{"formula": "Zn3Hg2Se3", "sg": "Pmm2", "xc": "r2SCAN+rVV10", "unit cell volume (24 atoms) [Å³]": 570.5}